DFT results

Q: What does r²SCAN + spin-orbit coupling give for trigonal CrPdBa<sub>2</sub>O<sub>6</sub> (P-3m1)?
A: The magnetocrystalline anisotropy constant is -0.36 MJ/m³, the magnetocrystalline anisotropy (MCA) is -0.32 meV per magnetic atom and the spin magnetization is 0.16 T.

Task: estimate the r²SCAN + spin-orbit coupling result for RbH2I (Pmmn).
Answer: hole-band spin splitting 0.00 meV, valence-band spin-splitting coefficient α 0.00 eV Å, conduction-band spin splitting 0.00 meV and conduction-band spin-splitting coefficient α 0.00 eV Å

Q: What does DFT-r2SCAN give for orthorhombic NbTa<sub>2</sub>P (Cmcm)?
A: The resistivity–mean free path product along the worst axis is 16.8 ×10⁻¹⁶ Ω m².

Q: What does r²SCAN with HSE06 band edges give for an aluminum-on-scandium antisite defect in monoclinic Al<sub>4</sub>Sc<sub>2</sub>Sr<sub>6</sub>O<sub>15</sub> (C2) (in the growth that favours it most) (remark: further charges may be stable)?
A: The defect formation energy ΔH<sub>D</sub>,q (q = +2, E<sub>F</sub> = E<sub>V</sub>) is -0.48 eV, the defect formation energy ΔH<sub>D</sub>,q (q = -1, E<sub>F</sub> = E<sub>V</sub>) is 6.24 eV and the defect formation energy ΔH<sub>D</sub>,q (q = -2, E<sub>F</sub> = E<sub>V</sub>) is 11.23 eV.

Task: estimate the DFT-r2SCAN result for zircon-type scandium orthophosphate.
Answer: temperature derivative of the conduction band minimum energy at room temperature without thermal expansion -0.28 meV/K, zero-point renormalization of the conduction band minimum at fixed lattice parameters -383 meV and CBM renormalization at room temperature without thermal expansion -422 meV

Task: estimate the r²SCAN + spin-orbit coupling result for orthorhombic tritin tetroxide (Pbam) (remark: The undoped crystal's own electrons and holes change the coefficient by 10 μV/K or more up to 10¹⁸ per cm³ at 900 K, and the second set's often at heavier doping and lower temperature too. Those values hang on the gap, and on giving electrons and holes the same relaxation time. r2SCAN usually makes a gap too narrow. HSE06 gives these bands a gap of 1.77 eV).
Answer: S<sub>undoped</sub>(600 K) -329 μV/K and S<sub>undoped</sub>(900 K) -298 μV/K

Task: estimate the r²SCAN with HSE06 band edges result for N on S's site in wurtzite ZnS (P63mc) (in the growth that favours it most) (remark: further charges may be stable).
Answer: defect formation energy ΔH<sub>D</sub>,q (q = +1, E<sub>F</sub> = E<sub>V</sub>) 2.89 eV and defect formation energy ΔH<sub>D</sub>,q (q = -1, E<sub>F</sub> = E<sub>V</sub>) 3.20 eV

Q: What does r²SCAN + spin-orbit coupling give for CB electrons in Li<sub>4</sub>Be<sub>3</sub>P<sub>3</sub>O<sub>12</sub>Cl sodalite?
A: The thermopower S with 1e+18 carriers/cm³ at room temperature is -418 μV/K and the thermopower S with 1e+19 carriers/cm³ at room temperature is -226 μV/K.

Q: What does r²SCAN+rVV10 give for orthorhombic K<sub>4</sub>P<sub>21</sub>I (Cmcm)?
A: The 44 component of the elastic stiffness tensor in Voigt notation is 6.5 GPa, the 55 component of the elastic stiffness tensor in Voigt notation is 11.0 GPa and the 66 component of the elastic stiffness tensor in Voigt notation is 8.6 GPa.

Task: estimate the SevenNet-0 (machine-learned potential) result for monoclinic Sn<sub>2</sub>Zn<sub>2</sub>Au<sub>2</sub>Sc<sub>3</sub> (Cm) (remark: without LO-TO splitting).
Answer: maximum zone-center phonon frequency (no LO-TO splitting) 192 1/cm

Q: What does r²SCAN+rVV10 give for monoclinic Pd<sub>3</sub>NiTe<sub>8</sub> (C2/m)?
A: The Ni 3d partial density of states at the Fermi level per eV per Ni atom is 0.62, the Pd 4d partial density of states at the Fermi level per eV per Pd atom is 0.30, the Te 5s partial density of states at the Fermi level per eV per Te atom is 0.032 and the Te 5p partial density of states at the Fermi level per eV per Te atom is 0.46.

Q: What does DFT-r2SCAN give for cubic iron thioindate (Fd-3m)?
A: The V<sub>zz</sub> at the Fe nucleus is 16.7 ×10²¹ V/m², the η of the EFG at Fe is 0.00, the V<sub>zz</sub> at the In nucleus is 2.03 ×10²¹ V/m², the η of the EFG at In is 0.16, the magnitude of C<sub>Q</sub>(In) is 37.9 MHz and the maximum indium nuclear quadrupole resonance (NQR) frequency is 6.30 MHz.

Q: What does DFT-r2SCAN give for monoclinic Al<sub>4</sub>FeMnMo<sub>6</sub>C<sub>4</sub> (Cm) (+0.8% uniaxial strain along [010]) (remark: doubtful)?
A: The strain energy E<sub>s</sub> is 0.722 meV per atom and the σ (uniaxial, tension positive) is 2.199 GPa.

Q: What does DFT-r2SCAN give for tetragonal IrRuYP<sub>2</sub> (I-4m2)?
A: The average interband dielectric loss factor ε″ over the 800–2500 nm band is 23.

Q: What does r²SCAN+rVV10 give for monoclinic Cu<sub>2</sub>RbCs<sub>3</sub>As<sub>2</sub> (Pm)?
A: The first-neighbor distance r(Cu–As) is 2.31 Å, the first-neighbor distance r(Cs–Cu) is 3.56 Å, the first-neighbor distance r(Rb–Cu) is 3.57 Å and the first-neighbor distance r(Cs–As) is 3.62 Å.

Q: What does r²SCAN shifted to the HSE06 gap give for Rb2NpO4(O2) (Immm)?
A: The index of refraction along a at a wavelength of 589 nm is 1.65, the real part of the refractive index for E ∥ b at 589 nm is 1.88 and the refractive index along the c axis at 589 nm is 1.87.